Ca2Mg2N4Pu (space group C2/m, no. 12) / r2SCAN / calculated smallest direct band-gap energy E_g,dir 0.65 eV / calculated band-gap energy (incl. SOC) 0.32 eV
TbNiSb2 (space group P4/nmm) / r2SCAN / ratio of absorption cross-section to particle volume for a small sphere suspended in water at wavelengths of 400 to 700 nm 18 μm²/μm³ / ratio of absorption cross-section to particle volume for a small sphere suspended in water at wavelengths of 700 to 1350 nm 6.1 μm²/μm³